Computed values

r²SCAN+rVV10 gives ordered Ca₃Sb₁.₅P₀.₅ [P2₁/c] a hull distance of 63 meV atom⁻¹, an energy of cohesion of 3.71 eV per atom, a calculated density of 3.24 g/cm3 and a SOC-corrected formation energy of -1.191 eV per atom.
r²SCAN+rVV10 predicts that the silver palladium fluoride AgPd₂F₁₁ [Ibam] has a hull distance of 71 meV atom⁻¹, an energy of cohesion of 2.82 eV per atom and a calculated density of 4.15 g/cm3.
r²SCAN+U gives Mn(SeO₃)₂ (manganese(IV) selenite) [P2₁/c] a hull distance of 0.0 meV atom⁻¹ and a calculated density of 4.07 g/cm3.
r2SCAN predicts that ZnCm₂Po₂O₆(SO₄)₂ [P1̄] has a hull distance of 0.0 meV atom⁻¹, an energy of cohesion of 4.79 eV per atom, a calculated density of 7.10 g/cm3, a total magnetic moment of 0.00 μB per formula unit and a SOC-corrected formation energy of -1.914 eV per atom.